According to r2SCAN+rVV10, UNa2Te3 (space group C2/m) has an E_hull of 0.0 meV/atom, a cohesive energy (E_coh) of 3.76 eV/atom, a total DOS at the Fermi energy of 0.19 per eV per atom, an unenhanced Sommerfeld coefficient γ of 2.70 mJ/(mol K²), a D_calc of 5.80 g/cc and a SOC-corrected formation energy of -1.150 eV/atom.

According to r²SCAN, Sn4In4Sr3 (space group Immm) has an E_hull of 60 meV/atom, a cohesive energy (E_coh) of 3.01 eV/atom, a total DOS at the Fermi energy of 0.36 per eV per atom, an unenhanced Sommerfeld coefficient γ of 9.2 mJ/(mol K²), a D_calc of 5.84 g/cc and a SOC-corrected formation energy of -0.464 eV/atom.

According to r²SCAN, CaIn2Ge2 (space group P-3m1) has an E_hull of 0.0 meV/atom, a cohesive energy (E_coh) of 3.30 eV/atom, a total DOS at the Fermi energy of 0.09 per eV per atom, an unenhanced Sommerfeld coefficient γ of 1.05 mJ/(mol K²) and a D_calc of 5.50 g/cc.

At the r²SCAN level, IrRhSrP2 (space group I-4m2) shows an E_hull of 71 meV/atom, a cohesive energy (E_coh) of 5.23 eV/atom, a total DOS at the Fermi energy of 0.39 per eV per atom, an unenhanced Sommerfeld coefficient γ of 4.60 mJ/(mol K²), a D_calc of 7.95 g/cc and a SOC-corrected formation energy of -0.990 eV/atom.